Simulation summary

YPtAl [P21/m] by r²SCAN → Y 4d partial density of states at the Fermi level per eV per Y atom 0.76, Pt 5d partial density of states at the Fermi level per eV per Pt atom 0.17, Al 3p partial density of states at the Fermi level per eV per Al atom 0.45
BiCsN [C2/m] by r2SCAN+rVV10 → Bi 6s partial density of states at the Fermi level per eV per Bi atom 0.005, Bi 6p partial density of states at the Fermi level per eV per Bi atom 0.17, N 2p partial density of states at the Fermi level per eV per N atom 0.67
InMg2LaGe [I4mm] by r²SCAN → La 5d partial density of states at the Fermi level per eV per La atom 0.87, La 4f partial density of states at the Fermi level per eV per La atom 0.11, In 5s partial density of states at the Fermi level per eV per In atom 0.087, In 5p partial density of states at the Fermi level per eV per In atom 0.44, Ge 4s partial density of states at the Fermi level per eV per Ge atom 0.055, Ge 4p partial density of states at the Fermi level per eV per Ge atom 0.22
GaRuEu [P4/nmm] by r²SCAN → Eu 5d partial density of states at the Fermi level per eV per Eu atom 0.42, Eu 4f partial density of states at the Fermi level per eV per Eu atom 1.46, Ru 4d partial density of states at the Fermi level per eV per Ru atom 0.93, Ga 4s partial density of states at the Fermi level per eV per Ga atom 0.047, Ga 4p partial density of states at the Fermi level per eV per Ga atom 0.37